Calculated properties

Within r2SCAN+rVV10, NbAu2Zn3 (P4/mmm) is found to have a unit cell volume of 93.20 Å³, a number of atoms in the cell of 6 and a volume per atom of 15.53 Å³.

V10MnCuSi4 (I-42m) was studied in r2SCAN meta-GGA, where its cell volume V (Z = 2) equals 400.5 Å³ and its volume per atom equals 12.52 Å³.

AgCoNiF6 (P4_2nm) was studied in PBE+U, where its unit-cell volume (Z = 2) equals 231.7 Å³ and its volume per atom equals 12.87 Å³.

PbTiV2O8 (Cc) was studied in r2SCAN meta-GGA, where its unit cell volume equals 698.4 Å³ and its number of atoms in the cell equals 48.